First-principles data

r²SCAN gives Ti4CBi2N (P-3m1) a cell volume (8 atoms) of 125.2 Å³.
GFN1-xTB (tight binding) predicts that GaGeSi6 (R3) has a cell volume (hexagonal axes, Z = 3) of 512.6 Å³ and a volume per atom of 21.36 Å³.
PBE predicts that Hf3Cr2Sn6 (Pmmn) has a cell volume of 471.9 Å³ and a number of formula units Z of 2.
r2SCAN+U predicts that LiCuO2 (R-3m) has a cell volume (hexagonal axes, 12 atoms) of 102.5 Å³.
PET-MAD-S 1.6 (machine-learned potential) predicts that TiW2 (C2/m) has a cell volume (12 atoms) of 192.5 Å³.
PBEsol predicts that LaAg3B2 (P6/mmm) has a cell volume (Z = 1) of 93.01 Å³.
MACE-MPA-0 (machine-learned potential) predicts that Mg2SnTiO6 (P4/mmm) has a cell volume of 122.1 Å³ and a number of formula units Z of 1.
r²SCAN predicts that WBO4 (I-4) has a cell volume (Z = 2) of 188.7 Å³.
r²SCAN predicts that Ta3Co2Hg2 (I4/mmm) has a cell volume of 235.1 Å³, a number of formula units Z of 2 and a volume per atom of 16.79 Å³.
r²SCAN gives HgTiO3 (R-3c) a cell volume (hexagonal axes) of 342.6 Å³ and a number of formula units Z of 6.
r²SCAN gives Lu4Se3S (Pm-3m) a cell volume of 170.8 Å³, a number of formula units Z of 1 and a volume per atom of 21.35 Å³.
r²SCAN gives SrCr2O7 (strontium dichromate) (P4_2/nmc) a cell volume of 1194 Å³, a number of formula units Z of 8 and a volume per atom of 14.92 Å³.